{"compound": "ordered CuAlSe0.5S1.5", "space_group": "C2", "method": "hybrid DFT (HSE06)", "remark": "without LO-TO splitting", "highest zone-center phonon [cm⁻¹]": 438}
{"compound": "Ba3SrCa2Te6", "space_group": "C2/m", "method": "HSE06+SOC", "undoped conductivity over relaxation time (best conducting, 900 K) [×10¹⁸ per Ω m s]": 4.4e-05, "undoped conductivity over relaxation time (second, 900 K) [×10¹⁸ per Ω m s]": 4.3e-05, "undoped conductivity over relaxation time (third, 900 K) [×10¹⁸ per Ω m s]": 4.3e-05}